First-principles data

formula  space group  method  remark  energy of mixing from Sc3GaO and Bi3GaO in the Pm-3m structure [meV/atom]
Bi5Ga2O2Sc  I4/mmm, tetragonal  r²SCAN  doubtful: the cell and its end members may not have kept one structure  -89.94